Simulation summary

r²SCAN+rVV10 gives monolayer MgBr₂ stacked on monolayer In2Se3-down an interlayer binding energy per unit area of 9.90 meV Å⁻², an interlayer distance d of 3.61 Å and an interface dipole of -0.0435 eV. r²SCAN+rVV10 gives monolayer TeO₂ stacked on monolayer BiITe an interlayer binding energy per unit area of 12.88 meV Å⁻² and an interlayer distance d of 3.259 Å.